First-principles data

crystal	symmetry	theory	result
SrPbAc2Ni2Ru2O12	P-1	DFT-r2SCAN	unit-cell volume 497.6 Å³; number of formula units Z 2; volume per atom 12.44 Å³
SrS	Pm-3m, no. 221	DFT-HSE06	unit-cell volume 48.42 Å³; number of formula units Z 1